Computed values

Formula & Space group & Theory & Mass density [g/cm³] & Mean distance to the closest neighbouring atom [Å] & Lattice constant a [Å] & Unit cell dimension c [Å] & Mean first-shell distance at the Cu site [Å] \\
\hline
Cu₅SbTe₂ & I4/mmm, tetragonal & rVV10 & 7.349 & 2.663 & 3.984 & 19.78 & 2.766 \\